Simulation summary

EAM (force field) predicts that cubic Cu<sub>3</sub>Ni (Pm-3m) has a conventional cell volume (Z = 1) of 46.44 Å³.